Simulation summary

formula & space group & system & method & remark & substitution energy E$_{sub}$ [eV] \\
\hline
orthorhombic Ba$_{2}$Bi$_{2}$O$_{7}$ & Imma & Rb$_{Ba}$ center (site 2 of 2), 1 out of 8 & DFT (PBEsol) & - & 4.61 \\
monoclinic Zr$_{4}$BTe$_{4}$ & C2/m & P$_{Te}$ center (4-fold site), 1 out of 12 & PET-OMAD-S (machine-learned potential) & - & 0.53 \\
BaPd4Bi2 & P42/mnm & Sb substituting for Bi, 1 in 8 & vdW-DF3-opt2 & doubtful: it includes the strain energy of another functional's geometry & -0.55 \\
Hf4GaC3 & P63/mmc & N substituting for C (site 2 of 2), 1 in 18 & MACE-MPA-0 (machine-learned potential) & - & -1.53 \\
tetragonal ZrTiNi$_{2}$Ge$_{4}$ & P4mm & Bi$_{Ge}$ center (site 1 of 3), 1 out of 16 & DFT-LDA & doubtful: it includes the strain energy of another functional's geometry & 1.59 \\
W3ReSSe7 & P1 & V substituting for W (next to 2 S and 4 Se), 1 in 6 & HSE06+D3(BJ) & doubtful: the cell's symmetry or starting geometry may have kept it from a lower structure & -0.87 \\
plattnerite (PbO$_{2}$) & - & vanadium-for-Pb substitution, 1 out of 8 & DFT (r2SCAN) & - & -4.69 \\
YZn2Al2 & I4/mmm & In substituting for Al, 1 in 10 & OFR2 & doubtful: it includes the strain energy of another functional's geometry & 0.35 \\
Sr5O4 & I4/m & Ca substituting for Sr (5-fold site), 1 in 20 & AM05 & doubtful: it includes the strain energy of another functional's geometry & -0.22 \\
rhombohedral TiW$_{6}$ & R$\bar{3}$m & Hf$_{Ti}$ center, 1 out of 4 & DFT (PBEsol) & - & 0.58 \\
HgZn2S3 & R3m & Mg substituting for Zn (site 1 of 2), 1 in 8 & hybrid DFT (HSE06) & doubtful: it includes the strain energy of another functional's geometry & -1.26 \\
hexagonal Y$_{6}$ZnTe$_{2}$ & P$\bar{6}$2m & S$_{Te}$ center, 1 out of 6 & BEEF-vdW & doubtful: it includes the strain energy of another functional's geometry & -0.17 \\